DFT results

Within N12, SbSO3F (P2_1/m) is found to have a ΔH_f of -1.49 eV atom⁻¹.
Within DFT (PBEsol), Ni2Ge (dinickel germanide) (P6_3/mmc) is found to have a ΔH_f of -0.34 eV atom⁻¹. Measurements on Ni2Ge (Pnma) find a formation enthalpy of -0.38 eV/atom (298 K).
MnGa2Br8 (C2/m) was studied in r2SCAN+U+rVV10, where its ΔH_f equals -1.01 eV atom⁻¹.
WZn2Ga (P4/mmm) was studied in DFT-LDA, where its ΔH_f equals 0.13 eV atom⁻¹.
LaNiRhSnP (P4/nmm) was studied in r2SCAN meta-GGA, where its ΔH_f equals -0.94 eV atom⁻¹.
LaInSe2 (Pmn21) was studied in r2SCAN meta-GGA, where its ΔH_f equals -1.58 eV atom⁻¹.
ZrTiNi4 (Cmmm) was studied in MACE-MPA-0 (machine-learned potential), where its ΔH_f equals -0.37 eV atom⁻¹.
Within r2SCAN+U, monoclinic double perovskite Lu2NiMnO6 is found to have a ΔH_f of -2.84 eV atom⁻¹.